Computed values

HSE06 run on CaLa2TiO6 [R-3] finished: unit cell volume (hexagonal axes) = 407.0 Å³, number of atoms in the cell = 30
r2SCAN run on 21R-SiC [R3m] finished: unit cell volume (hexagonal axes, 42 atoms) = 433.6 Å³
r2SCAN+rVV10 run on L12 TiPd3 finished: unit-cell volume = 58.65 Å³, number of atoms in the cell = 4, volume per atom = 14.66 Å³
r2SCAN run on Rh-Ir-Pt compound Rh2IrPt9 [#123] finished: unit cell volume = 179.3 Å³, number of atoms in the cell = 12
r2SCAN run on Zr-Au-Sn compound ZrAuSn [#62] finished: unit cell volume (Z = 4) = 249.0 Å³
r2SCAN run on magnesium aluminum nitride Mg6Al2N [#225] finished: unit cell volume = 650.1 Å³, number of atoms in the cell = 36, volume per atom = 18.06 Å³
PBE run on barium zirconate [#140] finished: unit cell volume = 301.5 Å³, number of atoms in the cell = 20
SevenNet-0+D3(BJ) (machine-learned potential) run on indium aluminum selenide InAl2Se3 [#12] finished: unit cell volume (24 atoms) = 614.3 Å³